Fr₆PoO₆ (space group R3̄) by r2SCAN+rVV10 → cell volume (hexagonal axes) 997.6 Å³, number of formula units Z 3, volume per atom 25.58 Å³
NbNi4As2 (space group P42/mnm) by r²SCAN → conventional cell volume (14 atoms) 177.7 Å³, volume per atom 12.69 Å³
hexagonal close-packed tantalum by EAM (force field) (remark: doubtful: it relaxed to a cell whose proportions differ from the given one's by over 8%) → unit cell volume (2 atoms) 35.46 Å³
Pt3NiSiGe3 (space group Pm) by r²SCAN → unit cell volume 122.8 Å³, number of atoms in the cell 8
AuNiIr₄ (space group P4/mmm) by r2SCAN+rVV10 → volume of the unit cell 84.21 Å³, number of atoms in the cell 6
Sr2TiRuO6 (space group I4/m) by PBE → unit-cell volume 246.0 Å³, number of atoms in the cell 20
SnB4O7 (space group P21212) by r2SCAN+rVV10 → volume of the conventional unit cell 235.7 Å³, number of formula units Z 2, volume per atom 9.820 Å³
Hf2ZrTiO8 (space group Pmm2) by MACE-MPA-0 (machine-learned potential) → unit cell volume 133.9 Å³, number of atoms in the cell 12
NbMoN (space group P4/nmm) by optB86b-vdW → conventional cell volume 74.22 Å³, number of formula units Z 2, volume per atom 12.37 Å³
RhPdSc₂ (space group P4/mmm) by PBEsol → cell volume V 268.2 Å³, number of formula units Z 4
NiPdSi₂ (space group Pmn2₁) by PET-OMat-S (machine-learned potential) → conventional cell volume 109.1 Å³, number of atoms in the cell 8
NiWO4 (space group P21/c) by CHGNet 0.3.0 (machine-learned potential) → unit cell volume (12 atoms) 137.1 Å³, volume per atom 11.43 Å³
Na₂Cs₂Te (space group P6₃/mmc) by PBE → cell volume V 574.5 Å³, number of formula units Z 2
cadmium fluoride (space group Pnma) by PBEsol → unit-cell volume 144.9 Å³, number of formula units Z 4
Cd₃SeTe₂ (space group Immm) by PBEsol → volume of the unit cell (Z = 2) 305.9 Å³
rock-salt NaBr (space group Fm-3m) by MACE-MPA-0 (a learned potential that was trained on PBE), at its own relaxed structure and not DFT's → volume of the unit cell (8 atoms) 220.5 Å³, volume per atom 27.56 Å³